We ran r²SCAN on L12 TiZn3 in Pm-3m and found that its mass density is 6.94 g/cc, its ΔE vs. competing phases is 2 meV atom⁻¹ and its total density of states (TDOS) at EF is 0.75 per eV per atom.